At the DFT (r2SCAN) level, Zr3TiCu2 (space group P4mm) shows a net magnetic moment of 0.00 μB/formula unit.

At the DFT (r2SCAN) level, tetragonal Ir<sub>2</sub>Ta<sub>2</sub>Sr (space group I4/mmm) shows a net magnetic moment of 0.00 μB/formula unit.

According to r²SCAN+rVV10, monoclinic OsAc<sub>2</sub>O<sub>6</sub> (space group P2<sub>1</sub>/c) has a net magnetic moment of 0.00 μB/formula unit.

According to B3LYP, orthorhombic CdGdCsSe<sub>3</sub> (space group Cmcm) (remark: in its own antiferromagnetic order) has a net magnetic moment of 0.00 μB/formula unit.

At the DFT (r2SCAN) level, tetragonal Ni<sub>4</sub>YP<sub>2</sub> (space group P4<sub>2</sub>/mnm) shows a net magnetic moment of 0.00 μB/formula unit.

According to DFT (r2SCAN), tetragonal GaRhMn<sub>6</sub> (space group P4/mmm) has a net magnetic moment of 0.31 μB/formula unit.

At the r²SCAN+U level, monoclinic CoNiCs<sub>2</sub>O<sub>4</sub> (space group C2) shows a net magnetic moment of 0.00 μB/formula unit.

At the r²SCAN+rVV10 level, monoclinic UCe<sub>2</sub>K<sub>3</sub>Se<sub>6</sub> (space group C2/m) shows a net magnetic moment of 5.00 μB/formula unit.

According to r²SCAN+D4, monoclinic N<sub>2</sub>S<sub>5</sub>Cl<sub>8</sub>O<sub>4</sub> (space group C2) has a net magnetic moment of 0.00 μB/formula unit.

According to HSEsol, Cu2CrInO4 (space group C2/m) (remark: not the ground state) has a net magnetic moment of 0.00 μB/formula unit.

At the LDA+U+SOC level, monoclinic Cu<sub>2</sub>Ge<sub>3</sub>O<sub>8</sub> (space group C2/m) (remark: not the ground state) shows a net magnetic moment of 1.99 μB/formula unit.

At the DFT-PBE level, SnF4 (space group F222) shows a net magnetic moment of 0.00 μB/formula unit.